r2SCAN+rVV10 predicts that SeTeW (space group P-3m1) has a cell volume (6 atoms) of 139.2 Å³ and a volume per atom of 23.20 Å³. r²SCAN predicts that K2Cu(C2H3O2N3)2·4H2O (space group P21/c) has a cell volume (70 atoms) of 695.8 Å³ and a volume per atom of 9.940 Å³. LAK gives AuITe2 (space group Pmma) a cell volume (Z = 2) of 275.5 Å³ and a volume per atom of 34.44 Å³. r²SCAN predicts that Co7Ni3 (space group C2/m) has a cell volume (Z = 2) of 213.3 Å³. PBE+D3(BJ) gives wurtzite indium monoarsenide (space group P63mc) a cell volume of 115.6 Å³ and a number of atoms in the cell of 4. GFN1-xTB (tight binding) gives rutile-type ruthenium oxide a cell volume (Z = 2) of 63.29 Å³. SevenNet-0 (machine-learned potential) predicts that AlB2N2P (space group I-4m2) (remark: doubtful: it relaxed to a cell whose proportions differ from the given one's by over 8%) has a cell volume of 108.7 Å³ and a number of atoms in the cell of 12. HSE06 gives AlNbZr (space group I4/mmm) a cell volume of 231.4 Å³ and a number of atoms in the cell of 12.